Calculated properties

Hf₁₀Ga₆N (hafnium gallium nitride) (space group P3̄1m, no. 162) by r2SCAN meta-GGA → conventional cell volume (17 atoms) 307.5 Å³
intermetallic Ti₃Mo₂Os₃ (space group R3m, no. 160) by r2SCAN meta-GGA → conventional cell volume (hexagonal axes) 357.1 Å³, number of formula units Z 3, volume per atom 14.88 Å³
Cd5 Hg1 S3 Se3 (space group Cm, no. 8) by r2SCAN meta-GGA → conventional cell volume (24 atoms) 654.4 Å³, volume per atom 27.27 Å³
In2Ga3AlP6 (space group P-4m2) by WC → conventional cell volume (Z = 1) 267.2 Å³, volume per atom 22.27 Å³
Be1 Bi4 Cd1 Ge2 (space group I4̄, no. 82) by r2SCAN meta-GGA → conventional cell volume 502.4 Å³, number of formula units Z 2, volume per atom 31.40 Å³
intermetallic Hf₂Ti₂AuZn (space group Cm, no. 8) by PW91 → conventional cell volume (12 atoms) 221.6 Å³
MoP (molybdenum phosphide) (space group Pnma, no. 62) by r2SCAN meta-GGA → conventional cell volume (Z = 4) 116.2 Å³, volume per atom 14.53 Å³
Be2 Bi1 P3 Sn2 (space group C2, no. 5) by HSE06 hybrid DFT → conventional cell volume (16 atoms) 350.5 Å³, volume per atom 21.91 Å³
K3RbTa4O12 (space group C2) by SevenNet-l3i5 (machine-learned potential) → conventional cell volume (40 atoms) 662.5 Å³
AlBPSb (space group P3m1) by PET-MAD-S 1.6 (machine-learned potential) → conventional cell volume 78.07 Å³, number of atoms in the cell 4, volume per atom 19.52 Å³
TiMnRhGe (titanium manganese rhodium germanide) (space group F4̄3m, no. 216) by optB88-vdW → conventional cell volume (Z = 4) 215.0 Å³
CsRb₂Ag₃As₂ (cesium rubidium silver arsenide) (space group R3̄m, no. 166) by DFT-LDA → conventional cell volume (hexagonal axes) 669.7 Å³, number of formula units Z 3